When TiPd12Sn3 (space group P4/mmm, tetragonal) is calculated with r²SCAN, the energy above the convex hull is 0.0 meV per atom, the E_coh is 4.52 eV atom⁻¹, the Fermi-level density of states is 0.23 per eV per atom, the γ_band is 8.8 mJ/(mol K²), the theoretical density is 11.11 g/cm3 and the heat of formation with spin-orbit effects included is -0.537 eV atom⁻¹.

When ScPd2Bi (space group Fm-3m, cubic) is calculated with r²SCAN, the energy above the convex hull is 113 meV per atom, the E_coh is 4.31 eV atom⁻¹, the Fermi-level density of states is 0.32 per eV per atom, the γ_band is 3.00 mJ/(mol K²), the theoretical density is 10.3 g/cm3 and the heat of formation with spin-orbit effects included is -0.633 eV atom⁻¹.

When Y2TiRh2 (space group C2/c, monoclinic) is calculated with r²SCAN, the energy above the convex hull is 20 meV per atom, the E_coh is 5.50 eV atom⁻¹, the Fermi-level density of states is 0.81 per eV per atom, the γ_band is 9.50 mJ/(mol K²) and the theoretical density is 6.85 g/cm3.

When La6Si2Sb (space group Immm, orthorhombic) is calculated with r²SCAN, the energy above the convex hull is 51 meV per atom, the E_coh is 4.66 eV atom⁻¹, the Fermi-level density of states is 0.74 per eV per atom, the γ_band is 15.57 mJ/(mol K²), the theoretical density is 6.05 g/cm3 and the heat of formation with spin-orbit effects included is -0.718 eV atom⁻¹.

When MgMnRu2 (space group P4/mmm, tetragonal) is calculated with r²SCAN, the energy above the convex hull is 102 meV per atom, the E_coh is 4.40 eV atom⁻¹, the Fermi-level density of states is 0.50 per eV per atom, the γ_band is 4.68 mJ/(mol K²) and the theoretical density is 8.28 g/cm3.

When KPdPu2Se4 (space group Cmcm, orthorhombic) is calculated with r²SCAN+rVV10, the energy above the convex hull is 39 meV per atom, the E_coh is 4.48 eV atom⁻¹, the Fermi-level density of states is 0.52 per eV per atom, the γ_band is 9.84 mJ/(mol K²), the theoretical density is 7.47 g/cm3 and the heat of formation with spin-orbit effects included is -1.520 eV atom⁻¹.

We ran r²SCAN on ZnGa3 (space group Pm-3m, cubic) and found that its energy above the convex hull is 129 meV per atom, its E_coh is 2.37 eV atom⁻¹, its Fermi-level density of states is 0.30 per eV per atom, its γ_band is 2.80 mJ/(mol K²) and its theoretical density is 6.75 g/cm3.

We ran r²SCAN+rVV10 on La5Y3Se8 (space group R-3m) and found that its energy above the convex hull is 8 meV per atom, its E_coh is 5.67 eV atom⁻¹, its Fermi-level density of states is 0.53 per eV per atom, its γ_band is 20.0 mJ/(mol K²) and its theoretical density is 6.27 g/cm3.

When Zr4Au2In5 (space group P2/m, monoclinic) is calculated with r²SCAN, the energy above the convex hull is 55 meV per atom, the E_coh is 4.25 eV atom⁻¹, the Fermi-level density of states is 0.50 per eV per atom, the γ_band is 13.0 mJ/(mol K²), the theoretical density is 9.42 g/cm3 and the heat of formation with spin-orbit effects included is -0.488 eV atom⁻¹.

When CoSnSe3 (space group P21/m, monoclinic) is calculated with r²SCAN+rVV10, the energy above the convex hull is 90 meV per atom, the E_coh is 3.63 eV atom⁻¹, the Fermi-level density of states is 0.32 per eV per atom, the γ_band is 3.80 mJ/(mol K²), the theoretical density is 6.40 g/cm3 and the heat of formation with spin-orbit effects included is -0.317 eV atom⁻¹.

When LaPd4Ag2 (space group I4/mmm) is calculated with r²SCAN, the energy above the convex hull is 43 meV per atom, the E_coh is 4.19 eV atom⁻¹, the Fermi-level density of states is 0.41 per eV per atom, the γ_band is 6.72 mJ/(mol K²) and the theoretical density is 10.15 g/cm3.

We ran r²SCAN on ZnGa5Al (space group P4/mmm, tetragonal) and found that its energy above the convex hull is 118 meV per atom, its E_coh is 2.63 eV atom⁻¹, its Fermi-level density of states is 0.35 per eV per atom, its γ_band is 5.74 mJ/(mol K²) and its theoretical density is 5.93 g/cm3.

When Ba2GdZrO6 (space group C2/m) is calculated with r²SCAN, the energy above the convex hull is 82 meV per atom, the E_coh is 6.33 eV atom⁻¹, the Fermi-level density of states is 0.64 per eV per atom, the γ_band is 15.0 mJ/(mol K²) and the theoretical density is 6.46 g/cm3.

When BaPt (space group Cmcm, orthorhombic) is calculated with r²SCAN, the energy above the convex hull is 50 meV per atom, the E_coh is 4.70 eV atom⁻¹, the Fermi-level density of states is 0.08 per eV per atom, the γ_band is 0.40 mJ/(mol K²), the theoretical density is 9.33 g/cm3 and the heat of formation with spin-orbit effects included is -0.781 eV atom⁻¹.

We ran r²SCAN on CaBiRhO6 (space group P-31c) and found that its energy above the convex hull is 73 meV per atom, its E_coh is 4.37 eV atom⁻¹, its Fermi-level density of states is 0.23 per eV per atom, its γ_band is 4.86 mJ/(mol K²), its theoretical density is 6.06 g/cm3 and its heat of formation with spin-orbit effects included is -1.334 eV atom⁻¹.

When Sr3IrSn3 (space group C2/m, monoclinic) is calculated with r²SCAN, the energy above the convex hull is 23 meV per atom, the E_coh is 3.87 eV atom⁻¹, the Fermi-level density of states is 0.53 per eV per atom, the γ_band is 8.68 mJ/(mol K²), the theoretical density is 6.36 g/cm3 and the heat of formation with spin-orbit effects included is -0.685 eV atom⁻¹.

We ran r²SCAN on Y2Rh7P4 (space group Pmn21, orthorhombic) and found that its energy above the convex hull is 1 meV per atom, its E_coh is 5.71 eV atom⁻¹, its Fermi-level density of states is 0.49 per eV per atom, its γ_band is 14.8 mJ/(mol K²) and its theoretical density is 8.49 g/cm3.

We ran r²SCAN on Ca2Au2Ga3 (space group C2/m, monoclinic) and found that its energy above the convex hull is 97 meV per atom, its E_coh is 3.39 eV atom⁻¹, its Fermi-level density of states is 0.42 per eV per atom, its γ_band is 6.93 mJ/(mol K²), its theoretical density is 7.89 g/cm3 and its heat of formation with spin-orbit effects included is -0.616 eV atom⁻¹.

We ran r²SCAN on LaRuPd2Al4 (space group R-3m, rhombohedral) and found that its energy above the convex hull is 69 meV per atom, its E_coh is 4.89 eV atom⁻¹, its Fermi-level density of states is 0.45 per eV per atom, its γ_band is 8.48 mJ/(mol K²) and its theoretical density is 6.51 g/cm3.

We ran r²SCAN on Gd7Rh3 (space group P63mc, hexagonal) and found that its energy above the convex hull is 0.0 meV per atom, its E_coh is 5.01 eV atom⁻¹, its Fermi-level density of states is 0.78 per eV per atom, its γ_band is 18.4 mJ/(mol K²) and its theoretical density is 8.88 g/cm3.

We ran r²SCAN on FePt4 (space group C2, monoclinic) and found that its energy above the convex hull is 89 meV per atom, its E_coh is 5.64 eV atom⁻¹, its Fermi-level density of states is 0.61 per eV per atom, its γ_band is 7.25 mJ/(mol K²), its theoretical density is 18.63 g/cm3 and its heat of formation with spin-orbit effects included is -0.149 eV atom⁻¹.

We ran r²SCAN on Rh5Zn2SiB2 (space group P4/mbm, tetragonal) and found that its energy above the convex hull is 28 meV per atom, its E_coh is 5.28 eV atom⁻¹, its Fermi-level density of states is 0.20 per eV per atom, its γ_band is 4.8 mJ/(mol K²) and its theoretical density is 9.57 g/cm3.

We ran r²SCAN on V3MoRh6 (space group P21/m) and found that its energy above the convex hull is 30 meV per atom, its E_coh is 5.59 eV atom⁻¹, its Fermi-level density of states is 0.80 per eV per atom, its γ_band is 18.8 mJ/(mol K²) and its theoretical density is 10.48 g/cm3.

When ScNi2Zn10 (space group Cmcm, orthorhombic) is calculated with r²SCAN, the energy above the convex hull is 0.0 meV per atom, the E_coh is 2.41 eV atom⁻¹, the Fermi-level density of states is 0.40 per eV per atom, the γ_band is 12.2 mJ/(mol K²) and the theoretical density is 7.46 g/cm3.